{"compound": "rhombohedral LiAlW4Si7N16", "space_group": "R-3m, no. 166", "method": "r2SCAN meta-GGA", "calculated energy band gap [eV]": 2.3}
{"compound": "orthorhombic TiCoP", "space_group": "Pnma, no. 62", "system": "(010) facet, 5.3 Å thick film", "method": "DFT (PBEsol)", "near-Fermi-level density of states (DOS, window half-width ≈ 0.2 eV) [states/eV per atom]": 0.971}
{"compound": "PbF2", "space_group": "Fm-3m", "method": "rVV10", "a [Å]": 5.976, "measured": "a = 5.93 Å (CaF2 type (C1), phase stable above 200 C)"}
{"compound": "Ca3AgSn", "space_group": "Cmcm", "method": "r2SCAN meta-GGA", "free-carrier plasma frequency [eV]": 2.82, "Fermi velocity v_F (rms) [×10⁵ m/s]": 4.94, "λ × ρ_0 [×10⁻¹⁶ Ω m²]": 33.2, "minimum plasma frequency [eV]": 2.21, "maximum plasma frequency [eV]": 3.63, "product of resistivity and electron mean free path along the most favourable axis [×10⁻¹⁶ Ω m²]": 21.5}
{"compound": "tetragonal BaSr2Zn2", "space_group": "P4/mbm, no. 127", "method": "r2SCAN meta-GGA", "average atomic basin volume of barium from Bader analysis [Å^3]": 44.4, "average atomic basin volume of strontium from Bader analysis [Å^3]": 26.6, "average atomic basin volume of zinc from Bader analysis [Å^3]": 42.5}
{"compound": "CuC4N6", "space_group": "P42/mnm", "method": "DD-RSH-CAM", "total magnetic moment per atom [μB/atom]": 0.1}
{"compound": "rhombohedral CuGaF6", "space_group": "R-3, no. 148", "system": "at a temperature of 300 K", "method": "r2SCAN meta-GGA", "intragrain lattice thermal conductivity along a for a grain size of 100 nm [W/mK]": 8.1, "lattice contribution to the thermal conductivity along b within one grain of size 100 nm [W/mK]": 8.1, "κ_L along c in a single 100 nm grain [W/mK]": 11}
{"compound": "monoclinic MnVI6", "space_group": "C2/m, no. 12", "method": "r2SCAN+U+rVV10", "free-carrier plasma frequency [eV]": 1.30, "Fermi velocity v_F (rms) [×10⁵ m/s]": 1.79, "λ × ρ_0 [×10⁻¹⁶ Ω m²]": 57.8, "minimum plasma frequency [eV]": 1.05, "maximum plasma frequency [eV]": 1.42, "product of resistivity and electron mean free path along the most favourable axis [×10⁻¹⁶ Ω m²]": 50.7}
{"compound": "P-6c2 BaTiSi3O9(0001) on I41/amd ScPO4(100)", "method": "r2SCAN+rVV10", "shortest film–substrate distance [Å]": 1.68, "interfacial dipole [eV]": 0.25}
{"compound": "triclinic Y4Al4O11", "space_group": "P1, no. 1", "method": "strained cells' stresses (r2SCAN)", "longitudinal elastic constant supplied to AMSET [GPa]": 338}
{"compound": "tetragonal Ag8Ga", "space_group": "I4/mmm, no. 139", "system": "lattice fixed to that of Ag8Pb", "method": "DFT (PBEsol)", "VRH shear modulus G [GPa]": 20.80, "VRH Young's modulus [GPa]": 57.13, "C11 [GPa]": 111.8, "C12 [GPa]": 47.46, "C13 [GPa]": 66.25, "C33 [GPa]": 94.29}
{"compound": "rhombohedral TlLi2BiCl6", "space_group": "R-3, no. 148", "method": "DFT (PBEsol)", "average volume per atom [A^3/atom]": 28}
{"compound": "orthorhombic TlGa3I4", "space_group": "Cmmm, no. 65", "method": "HSE06 hybrid DFT", "calculated direct band gap [eV]": 1.85, "calculated band gap including spin-orbit coupling [eV]": 1.69, "calculated smallest same-k valence-to-conduction gap with SOC [eV]": 1.69}
{"compound": "triclinic LaGd2CuO6", "space_group": "P-1, no. 2", "method": "r2SCAN+U", "mass per unit volume [g/cc]": 7.41, "energy relative to the most stable decomposition products [meV atom⁻¹]": 30}
{"compound": "hexagonal Y3RhIrPtZn3", "space_group": "P-6, no. 174", "method": "r2SCAN meta-GGA", "reflectance trough wavelength [nm]": 420, "reflectivity at the dip wavelength [%]": 50}
{"compound": "Mg4Te3Se", "space_group": "R3m", "method": "r2SCAN+rVV10 and r2SCAN", "maximum longitudinal piezoelectric coefficient e_33* [C m⁻²]": 0.21, "maximum d_33 over all directions [pC/N]": 4.9, "maximum piezoelectric strain constant in shear [pC/N]": 8.2, "hydrostatic charge coefficient d_h (absolute value) [pC/N]": 0.3, "longitudinal g_max [mV m/N]": 75.8, "max. coupling kt² [%]": 1.0}